Calculated properties

## IrMnTiGe (space group F-43m)
r²SCAN results
bulk over shear modulus: 2.03
longitudinal sound speed: 5.88 km/s
transverse sound speed: 3.21 km/s
mean sound speed: 3.58 km/s
Debye temperature: 450 K
minimum lattice thermal conductivity: 1.2 W/(m K)